Simulation summary

Formula; Symmetry; Method; Result
CrCu3O6; R-3; r²SCAN; "average Cu vibrational frequency ω_av 218 cm⁻¹; average Cr vibrational frequency ω_av 246 cm⁻¹; average O vibrational frequency ω_av 405 cm⁻¹"
Al2PbS4; Cccm; r²SCAN; "average Pb vibrational frequency ω_av 44 cm⁻¹; average Al vibrational frequency ω_av 329 cm⁻¹; average S vibrational frequency ω_av 242 cm⁻¹"
cadmium pyrovanadate; C2/m; r²SCAN; "average Cd vibrational frequency ω_av 122 cm⁻¹; average V vibrational frequency ω_av 411 cm⁻¹; average O vibrational frequency ω_av 415 cm⁻¹"
MoWScO6; P-31c; r2SCAN+U; "average Sc vibrational frequency ω_av 282 cm⁻¹; average W vibrational frequency ω_av 190 cm⁻¹; average Mo vibrational frequency ω_av 212 cm⁻¹; average O vibrational frequency ω_av 462 cm⁻¹"
Be2RbP3O10; C2/c; r²SCAN; "average Rb vibrational frequency ω_av 68 cm⁻¹; average Be vibrational frequency ω_av 661 cm⁻¹; average P vibrational frequency ω_av 652 cm⁻¹; average O vibrational frequency ω_av 549 cm⁻¹"
In2YbSe4; Cccm; r2SCAN+rVV10; "average phonon frequency 119 cm⁻¹; first-moment Debye temperature 229 K; maximum phonon gap 12 cm⁻¹; vibrational energy at 0 K 22.2 meV atom⁻¹; c_V(298 K) 0.235 J g⁻¹ K⁻¹"
K2Mn3(HPO3)4; R-3m; r2SCAN+U; "average K vibrational frequency ω_av 131 cm⁻¹; average Mn vibrational frequency ω_av 184 cm⁻¹; average H vibrational frequency ω_av 1462 cm⁻¹; average P vibrational frequency ω_av 581 cm⁻¹; average O vibrational frequency ω_av 468 cm⁻¹"
BiFeSbO6; P-3; r2SCAN+U; "average Bi vibrational frequency ω_av 116 cm⁻¹; average Fe vibrational frequency ω_av 253 cm⁻¹; average Sb vibrational frequency ω_av 230 cm⁻¹; average O vibrational frequency ω_av 425 cm⁻¹"
BiKP2S6; P2_1; r²SCAN; "average K vibrational frequency ω_av 95 cm⁻¹; average Bi vibrational frequency ω_av 65 cm⁻¹; average P vibrational frequency ω_av 407 cm⁻¹; average S vibrational frequency ω_av 231 cm⁻¹"
SnCaSr; Pnma; r²SCAN; "average Sr vibrational frequency ω_av 88 cm⁻¹; average Ca vibrational frequency ω_av 159 cm⁻¹; average Sn vibrational frequency ω_av 91 cm⁻¹"
Ba2CsBr5; P2_1/c; r2SCAN+rVV10; "average Cs vibrational frequency ω_av 56 cm⁻¹; average Ba vibrational frequency ω_av 84 cm⁻¹; average Br vibrational frequency ω_av 87 cm⁻¹"
Mo2MnO8; P-1; r2SCAN+U+rVV10; "average Mn vibrational frequency ω_av 336 cm⁻¹; average Mo vibrational frequency ω_av 275 cm⁻¹; average O vibrational frequency ω_av 471 cm⁻¹"
CsBiNb2O7; Pmc21; r²SCAN; "average Cs vibrational frequency ω_av 63 cm⁻¹; average Bi vibrational frequency ω_av 97 cm⁻¹; average Nb vibrational frequency ω_av 254 cm⁻¹; average O vibrational frequency ω_av 403 cm⁻¹"
MoGdO4F; P2_1/c; r²SCAN; "average Gd vibrational frequency ω_av 132 cm⁻¹; average Mo vibrational frequency ω_av 296 cm⁻¹; average O vibrational frequency ω_av 440 cm⁻¹; average F vibrational frequency ω_av 271 cm⁻¹"
CuSm3SiS7; P6_3; r²SCAN; "average Sm vibrational frequency ω_av 106 cm⁻¹; average Cu vibrational frequency ω_av 146 cm⁻¹; average Si vibrational frequency ω_av 397 cm⁻¹; average S vibrational frequency ω_av 253 cm⁻¹"
K2AlF5; P4/mmm; r²SCAN; "average K vibrational frequency ω_av 121 cm⁻¹; average Al vibrational frequency ω_av 470 cm⁻¹; average F vibrational frequency ω_av 301 cm⁻¹"